First-principles data

The (010) face of MnGeO₄ in Cmmm (top layer O, then MnGeO₂) was studied in r²SCAN+U, where its Δz of surface O (positive away from the slab center) equals 0.01 Å. YCr2SiC in Cmcm was studied in r2SCAN meta-GGA, where its C 2p-band center vs. E_F (occupied states) equals -3.25 eV. Within HSE06 hybrid DFT, PbRuF₆ in P-1 is found to have a calculated direct gap E_g^dir of 2.30 eV. Within r²SCAN + SOC, hole-type charge carriers in AgGaSiO₄ in I-4 (remark: The holes are so heavy that they may hop rather than move in bands, which the calculation assumes) is found to have a largest ratio of power factor to scattering time at room temperature of 18 ×10¹⁰ W/(m K² s), a largest ratio of power factor to scattering time at 600 K of 20 ×10¹⁰ W/(m K² s) and a largest ratio of power factor to scattering time at 900 K of 17 ×10¹⁰ W/(m K² s). Ba₃W₂O₉ in R-3c was studied in r²SCAN shifted to the HSE06 gap, where its refractive index n (λ → ∞) equals 2.03, its electronic part of the relative permittivity (ε_el) equals 4.14, its real part of the complex refractive index at 589 nm equals 2.08, its birefringence in the long-wavelength limit equals 0.103, its birefringence at 589 nm equals 0.113 and its Abbe coefficient equals 35. Ni₂Pd₂Pt in Immm was studied in r²SCAN + SOC, where its spin-only magnetisation equals 0.50 T. Y₈MgC₄ in C2/m was studied in r2SCAN meta-GGA, where its elastic stiffness constant C44 equals 32.6 GPa, its elastic stiffness constant C55 equals 20.2 GPa, its elastic stiffness constant C66 equals 27.8 GPa, its elastic stiffness constant C15 equals 6.6 GPa, its elastic stiffness constant C25 equals 11.1 GPa and its elastic stiffness constant C35 equals -9.5 GPa. Within r²SCAN + SOC, conduction electrons in Sr₂InGaO₅ in Cmc2₁ is found to have a Seebeck coefficient S at room temperature and doping concentration 1e+18 cm⁻³ of -351 uV/K, a Seebeck coefficient S at room temperature and doping concentration 1e+19 cm⁻³ of -166 uV/K and a Seebeck coefficient S at room temperature and doping concentration 1e+20 cm⁻³ of -47 uV/K. Within r2SCAN meta-GGA, KCrSnS₄ in Pm is found to have a magnetic moment of 0.00 Bohr magnetons per atom. Within r2SCAN meta-GGA, monostrontium ruthenate in C2/m is found to have an energy separation between the two highest valence bands of 0.37 eV. Y4SeS2 in R-3m was studied in r2SCAN meta-GGA (remark: metallic, and in good metals electrons carry most of the heat), where its ratio of bulk modulus to shear modulus equals 1.84, its speed of sound (longitudinal) equals 5.21 km/s, its shear wave velocity equals 2.93 km/s, its mean sound speed equals 3.25 km/s, its Debye temperature equals 335 K and its amorphous limit of the lattice thermal conductivity equals 0.74 W m-1 K-1. MgLaSn in P4/nmm was studied in r2SCAN meta-GGA, where its formation energy from the elements equals -0.67 eV atom⁻¹. a Cu₂GeTe₃ (010) [Imm2]/GeTe (110) [Fm-3m] junction was studied in r²SCAN+rVV10, where its smallest cross-interface atomic separation equals 2.60 Å and its interfacial dipole shift equals -0.16 eV. MnC₁₀O₂N₈H₈ in P-1 was studied in r²SCAN+rVV10, where its phonon contribution to the Helmholtz free energy (T = 50 K) equals 178 meV per atom, its phonon contribution to the Helmholtz free energy (T = 100 K) equals 176 meV per atom, its phonon contribution to the Helmholtz free energy (T = 200 K) equals 169 meV per atom, its phonon contribution to the Helmholtz free energy (T = 298 K) equals 158 meV per atom, its phonon contribution to the Helmholtz free energy (T = 600 K) equals 99 meV per atom and its phonon contribution to the Helmholtz free energy (T = 1000 K) equals -18 meV per atom. Sc4ZnAl3 in R-3m was studied in r2SCAN meta-GGA, where its ω_p equals 3.48 eV, its RMS Fermi velocity equals 4.52 ×10⁵ m/s, its ρ_0λ product equals 19.8 ×10⁻¹⁶ Ω m², its lowest Drude plasma frequency equals 3.42 eV, its ω_p,max equals 3.51 eV and its best-axis ρλ equals 19.4 ×10⁻¹⁶ Ω m². ZnNiCrO(PO4)2 in Pnma was studied in r²SCAN+U, where its magnitude of the Ni quadrupole coupling constant equals 15.7 MHz, its highest-frequency Ni NQR line equals 8.84 MHz, its electric field gradient V_zz at Cr equals 7.69 ×10²¹ V/m², its quadrupole asymmetry parameter for chromium equals 0.55, its magnitude of the Cr quadrupole coupling constant equals 27.9 MHz and its highest-frequency Cr NQR line equals 14.6 MHz. N on the O site in calcium bismuth tantalate in Cmc2₁ (Wyck. 8b, frac. coords. 0.09 0.45 0.15) was studied in r²SCAN with HSE06 band edges, where its zero-phonon line for electron capture in charge state 0 equals 2.89 eV, its Franck–Condon shift for electron capture at charge 0 equals 1.10 eV, its average phonon energy for electron capture in charge state 0 equals 57 meV, its lower-bound Huang-Rhys factor for capture of an electron by the defect with charge 0 equals 19.4 and its photoluminescence peak energy for radiative recombination of a conduction-band electron with the defect in charge state 0 equals 1.79 eV. Within PBEsol + SOC, AlB2-type tantalum diboride is found to have a plasma energy ħω_p of 8.9 eV, a root-mean-square Fermi velocity of 0.94 ×10⁶ m/s, a logarithmic average phonon frequency ω_log of 24 meV, a root-mean-square phonon energy ħω_2 weighted by electron–phonon coupling of 42 meV, an EPC constant λ × second moment of the phonon energy ⟨ω²⟩ of 1600 meV² and an energy below which phonons contribute 50% of the EPC constant λ of 18 meV. PaBC in Cmcm was studied in r2SCAN meta-GGA, where its formation energy from the elements equals -0.72 eV atom⁻¹. MnAuAl in P6₃/mmc was studied in r2SCAN meta-GGA, where its electric field gradient V_zz at Mn equals -1.94 ×10²¹ V/m², its quadrupole asymmetry parameter for manganese equals 0.23, its magnitude of the Mn quadrupole coupling constant equals 15.4 MHz, its highest-frequency Mn NQR line equals 4.59 MHz, its electric field gradient V_zz at Al equals 3.09 ×10²¹ V/m² and its quadrupole asymmetry parameter for aluminum equals 0.05. BaCuAs in P-6m2 was studied in r2SCAN meta-GGA, where its lowest optical phonon frequency at Γ (imaginary shown as negative) equals 97.14 cm^-1. Within r2SCAN meta-GGA, BaMg5Si3 in Cmcm is found to have a first moment of the normalized phonon density of states of 204 cm^-1, a Θ_D from the first moment of the phonon DOS of 391 K, a widest gap in the phonon density of states of 0 cm^-1, a zero-point vibrational energy of 37.9 meV per atom and a specific heat capacity at constant volume c_V (T = 298 K) of 0.597 J g⁻¹ K⁻¹. N on the O site in C₁₀H₁₂La₂O₁₆ in P2₁/c (Wyckoff position 4e at (0.03, 0.7, 0.1), chemical potentials fixed by the host's decomposition products) was studied in r²SCAN+rVV10 with HSE06 band edges, where its E_form (E_F at midgap) equals 1.82 eV. Within r2SCAN meta-GGA, LiAg₂NpS₄ in P2/m is found to have a Np–S nearest-neighbor distance of 2.54 Å, a Li–S nearest-neighbor distance of 2.57 Å and an Ag–S nearest-neighbor distance of 2.62 Å. C₂₆H₂₆Br₂N₄O₂ in P-1 was studied in r²SCAN+rVV10, where its electric field gradient V_zz at O equals -15.3 ×10²¹ V/m², its quadrupole asymmetry parameter for oxygen equals 0.10, its magnitude of the O quadrupole coupling constant equals 9.48 MHz, its highest-frequency O NQR line equals 2.84 MHz, its electric field gradient V_zz at Br equals 72.2 ×10²¹ V/m² and its quadrupole asymmetry parameter for bromine equals 0.19. BaPa₂Se₅ in I4/mcm was studied in r²SCAN+rVV10, where its mean Bader atomic volume of barium equals 26.2 Å3, its mean Bader atomic volume of protactinium equals 20.1 Å3 and its mean Bader atomic volume of selenium equals 29.7 Å3. Within SevenNet-0 (machine-learned potential), Nb₁₅Co in Cmmm (remark: without LO-TO splitting) is found to have a maximum zone-center phonon frequency (no LO-TO splitting) of 168 cm^-1. Within GGA-PBEsol, FeCoPd₄ in P2₁/m is found to have an electronic DOS in a window of about ±0.4 eV centered on the Fermi energy of 0.986 states/eV per atom, a near-E_F spin polarization of -48.82 % and a highest spin moment of any atom of 3.151 μB. Tl₃Ni₂PaO₆ in C2/m was studied in r²SCAN+U shifted to the HSE06 gap, where its calculated energy difference ΔE (absorption onset minus band gap) equals 0.48 eV, its E_onset (direct absorption, α = 10/μm) equals 2.16 eV, its coefficient of direct absorption for 589 nm light equals 7.6 per μm and its maximum theoretical PV efficiency for a 0.5-micrometer-thick absorber (direct absorption only) equals 19.8 %. Within r2SCAN meta-GGA, ZnInF₅ in C2/c is found to have a distance to the convex hull of 62 meV per atom, a crystal binding energy relative to isolated atoms of 3.83 eV atom⁻¹ and a mass per unit volume of 4.68 g/cm³. RbNaDy₂O₄ in P6₃/mmc was studied in GGA-PBEsol, where its mass per unit volume equals 6.78 g/cm³. GdYO2(OH)2 in Pm was studied in r2SCAN meta-GGA, where its electron occupation of the 2p subshell per oxygen atom equals 4.9, its barycentre of the filled part of the O 2p band referenced to the valence band edge E_v equals -2.09 eV, its electron occupation of the 1s subshell per hydrogen atom equals 0.3 and its barycentre of the filled part of the H 1s band referenced to the valence band edge E_v equals -5.81 eV.